First-principles data

* ordered Mg0.75Hg0.25Se in P-43m, #215, Li_{Mg} center: the study of a defect (r2SCAN+rVV10, against HSE06's band edges, with one trapped carrier's self-interaction removed) energy of formation of the defect with the Fermi energy at the gap centre, in the growth limit that favours it 0.47 eV